First-principles data

crystal, space group, theory, remark, result
sulvanite-type Cu3Se4Ta, "P-43m, cubic", r2SCAN+SOC, -, undoped Seebeck coefficient with scattering by density of states (900 K) 310 μV/K
Ba3CaSr2Te6, "C2/m, monoclinic", r2SCAN+SOC, -, undoped Seebeck coefficient with scattering by density of states (900 K) -248 μV/K
IrSSb, "Pca2_1, orthorhombic", HSE06+SOC, -, undoped Seebeck coefficient with scattering by density of states (900 K) -879 μV/K
CsCl-type TlI, Pm-3m, r2SCAN+SOC, "The undoped crystal's own electrons and holes change the coefficient by 10 μV/K or more up to 10¹⁸ per cm³ at 900 K, and the second set's often at heavier doping and lower temperature too. Those values hang on the gap, and on giving electrons and holes the same relaxation time. r2SCAN usually makes a gap too narrow. HSE06 gives these bands a gap of 1.26 eV", undoped Seebeck coefficient with scattering by density of states (600 K) -840 μV/K; undoped Seebeck coefficient with scattering by density of states (900 K) -551 μV/K
BiCuSe3Sr, "P2_1/m, monoclinic", r2SCAN+SOC, "The undoped crystal's own electrons and holes change the coefficient by 10 μV/K or more up to 10¹⁸ per cm³ at 300 K, up to 10¹⁹ at 600 K and up to 10²⁰ at 900 K, and the second set's often at heavier doping and lower temperature too. Those values, of which some even have their sign reversed, hang on the gap, and on giving electrons and holes the same relaxation time. r2SCAN usually makes a gap too narrow. HSE06 gives these bands a gap of 0.93 eV", undoped Seebeck coefficient with scattering by density of states (300 K) -569 μV/K; undoped Seebeck coefficient with scattering by density of states (600 K) -279 μV/K; undoped Seebeck coefficient with scattering by density of states (900 K) -176 μV/K
YAuTe2, Amm2, r2SCAN+SOC, "The undoped crystal's own electrons and holes change the coefficient by 10 μV/K or more up to 10²¹ per cm³ at 300 K, up to 10²¹ at 600 K and up to 10²¹ at 900 K, and the second set's often at heavier doping and lower temperature too. Those values, of which some even have their sign reversed, hang on the overlap, and on giving electrons and holes the same relaxation time. r2SCAN can close a real gap. HSE06 gives these bands no gap", undoped Seebeck coefficient with scattering by density of states (300 K) -3 μV/K; undoped Seebeck coefficient with scattering by density of states (600 K) -6 μV/K; undoped Seebeck coefficient with scattering by density of states (900 K) -11 μV/K
In4S4Si, "Cc, monoclinic", r2SCAN+SOC, "The undoped crystal's own electrons and holes change the coefficient by 10 μV/K or more up to 10¹⁸ per cm³ at 900 K, and the second set's often at heavier doping and lower temperature too. Those values hang on the gap, and on giving electrons and holes the same relaxation time. r2SCAN usually makes a gap too narrow. HSE06 gives these bands a gap of 1.18 eV", undoped Seebeck coefficient with scattering by density of states (600 K) 159 μV/K; undoped Seebeck coefficient with scattering by density of states (900 K) 116 μV/K